DFT results

CsNbMoO6 (space group P3, no. 143) / r2SCAN shifted to the HSE06 gap / real part of the refractive index at 589 nm with the electric field perpendicular to c 2.10 / refractive index nc at 589 nm 1.86
Sr3Mn2Cu2As4 (space group P-3m1, no. 164) / r2SCAN shifted to the HSE06 gap / real part of the refractive index at 589 nm with the electric field perpendicular to c 4.02 / refractive index nc at 589 nm 3.87
Sr2PaScBi4 (space group P2/m, no. 10) / r2SCAN+rVV10 shifted to the HSE06 gap / real part of the refractive index for E ∥ a at 589 nm 2.89 / refractive index along the b axis at 589 nm 3.56 / refractive index along c* at a wavelength of 589 nm 3.50
CoInZrSe3 (space group Cmcm, no. 63) / r2SCAN shifted to the HSE06 gap / real part of the refractive index for E ∥ a at 589 nm 4.25 / refractive index along the b axis at 589 nm 3.98 / refractive index nc at 589 nm 3.95